Computed values

Q: What does DFT (r2SCAN) give for tetragonal Mn₄Fe₂Pd₂CoNi₃ (I4mm)?
A: The unit cell volume (Z = 2) is 309.6 Å³.

Task: estimate the SevenNet-0 (machine-learned potential) result for orthorhombic Rb₃K₃OS₂ (Fmm2).
Answer: volume of the unit cell 1082 Å³ and number of formula units Z 4

Task: estimate the DFT (r2SCAN) result for monoclinic silver gold tantalum sulfide AgAuTa₂S₆ (C2/m).
Answer: cell volume 373.2 Å³, number of atoms in the cell 20 and volume per atom 18.66 Å³

Q: What does HSE06+D3 give for monoclinic bismuth hafnium sulfide Bi₄Hf₃S₁₂ (C2/m)?
A: The conventional cell volume (Z = 2) is 901.4 Å³ and the volume per atom is 23.72 Å³.

Task: estimate the SevenNet-l3i5 (machine-learned potential) result for tetragonal zirconium silicate (I-4m2).
Answer: unit cell volume 142.2 Å³ and number of formula units Z 2

Task: estimate the DFT (r2SCAN) result for alpha-molybdenum diboride (P6/mmm).
Answer: unit cell volume 26.20 Å³ and number of atoms in the cell 3

Task: estimate the r2SCAN+rVV10 result for cubic rubidium arsenide (Fm-3m).
Answer: unit cell volume (Z = 4) 584.8 Å³ and volume per atom 36.55 Å³

Q: What does r2SCANh give for triclinic Ca₂₃HgSb₈(BO₃)₈ (P1)?
A: The cell volume V (Z = 1) is 1184 Å³.